Calculated properties

Calculations on monoclinic MoPtSe4 (P2/m) with GFN1-xTB (tight binding) (remark: doubtful: it relaxed to a cell whose proportions differ from the given one's by over 8%) yield a unit cell volume of 121.5 Å³, a number of formula units Z of 1 and a volume per atom of 20.25 Å³.

With r²SCAN, we obtain for orthorhombic ZnFe2Hf2 (Immm) a unit cell volume (10 atoms) of 153.5 Å³ and a volume per atom of 15.35 Å³.

Calculations on monoclinic Cu7TlO4 (P2/m) with r2SCAN+rVV10 yield a unit cell volume (Z = 1) of 170.7 Å³ and a volume per atom of 14.23 Å³.

Calculations on Mn7Fe2O10 (P2) with r2SCAN+U yield a unit cell volume (Z = 1) of 258.8 Å³.